Q: What does DFT (r2SCAN) give for CrCo5 intermetallic in Amm2?
A: The maximum atomic magnetic moment μ_max is 2.10 Bohr magnetons, the volume magnetization μ_0M is 1.02 T and the magnitude of the spin polarization at the Fermi level is 43 %.

Q: What does DFT (r2SCAN) give for SrCu2InS4 in I-42m?
A: The partial DOS of Sr 4d states at E_F per eV and Sr atom is 0.11, the partial DOS of Cu 3d states at E_F per eV and Cu atom is 0.70, the partial DOS of In 5s states at E_F per eV and In atom is 0.011, the partial DOS of In 5p states at E_F per eV and In atom is 0.042 and the partial DOS of S 3p states at E_F per eV and S atom is 0.44.

Task: estimate the DFT (r2SCAN) result for hafnium titanium platinum nitride (Hf2TiPtN) in P4/mmm.
Answer: real permittivity ε′ at 633 nm 2.4 and ε″(633 nm) 18

Q: What does DFT (r2SCAN) give for Zr2RhAu intermetallic in P4/mmm?
A: The theoretical E_g (with SOC) is 0.00 eV.

Task: estimate the r²SCAN+rVV10 result for KPu2Cl6 in P-31m.
Answer: density ρ 4.23 g cm⁻³

Task: estimate the HSE06+D3 result for SbNS2Cl6 in Immm.
Answer: theoretical energy gap 2.96 eV

Task: estimate the DFT (PBEsol) result for AgLi2AsTe4 in I-42m.
Answer: heat of formation -0.25 eV atom⁻¹

Task: estimate the DFT (r2SCAN) result for lanthanum rhodium zinc antimonide (La2Rh3ZnSb4) in P-4m2.
Answer: heat of formation -0.86 eV atom⁻¹

Task: estimate the DFT (r2SCAN) result for strontium calcium nitride (SrCaN2) in C2/m.
Answer: bulk/shear modulus ratio 1.64, longitudinal sound velocity 5.53 km s⁻¹, v_t 3.21 km s⁻¹, average speed of sound 3.56 km s⁻¹, T_Debye 391 K and minimum lattice thermal conductivity 0.91 W m⁻¹ K⁻¹

Task: estimate the r²SCAN+rVV10 result for magnesium scandium indium sulfide (MgScInS4) in P4122.
Answer: heat of formation -1.55 eV atom⁻¹

Q: What does hybrid DFT (HSE06) give for Si replacing P (Si(P)) in Sn2Ag3Ge3P6 in I-43m?
A: The (0/-1) thermodynamic transition level above the valence band edge is 0.02 eV and the (0/-1) thermodynamic transition level below the conduction band edge is 0.48 eV.

Q: What does DFT (r2SCAN) give for manganese gallium germanide (Mn6GaGe) in P-6m2?
A: The logarithmic volume derivative of the magnetic moment is 1.20 and the bulk modulus is 63.9 GPa.

Q: What does hybrid DFT (HSE06) give for rubidium lithium magnesium selenide (RbLiMgSe2) in C2/m?
A: The theoretical E_g (direct) is 3.55 eV and the theoretical E_g (with SOC) is 3.46 eV.

Q: What does r²SCAN+rVV10 give for the W(111)–ML InSe interface (remark: the sheet didn't stay whole)?
A: The unrelaxed work of separation W_sep is 3.61 J m⁻², the interlayer distance is 1.70 Å, the contact work function is 4.22 eV and the vacuum level shift on adding the 2D layer is 0.943 eV.

Task: estimate the DFT (r2SCAN) result for yttrium copper silicide (YCuSi) in P-6m2.
Answer: nearest-neighbour Cu–Si distance 2.32 Å and nearest-neighbour Y–Cu distance 3.08 Å

Task: estimate the DFT (r2SCAN) result for LiNH11B3 in Cc (remark: signs depend on the cell's orientation).
Answer: second-harmonic generation coefficient d31 0.22 pm/V, second-harmonic generation coefficient d32 0.11 pm/V, second-harmonic generation coefficient d11 -0.10 pm/V, second-harmonic generation coefficient d33 0.10 pm/V, second-harmonic generation coefficient d12 -0.07 pm/V and second-harmonic generation coefficient d13 -0.04 pm/V